DFT results

compound & space group & theory & remark & result \\
\hline
HfZn₇ & Fm3̄m & rev-vdW-DF2 & - & volume of the unit cell 518.3 Å³; number of atoms in the cell 32 \\
bismuth telluride & Fdd2 & PET-OMat-S (machine-learned potential) & doubtful: it relaxed to a cell whose proportions differ from the given one's by over 8% & conventional cell volume (40 atoms) 1563 Å³; volume per atom 39.07 Å³ \\
NbRhSn & F-43m & SCAN & - & unit-cell volume (12 atoms) 231.2 Å³ \\
perovskite potassium magnesium fluoride & Pm3̄m & r2SCAN & - & volume of the unit cell 62.60 Å³; number of formula units Z 1 \\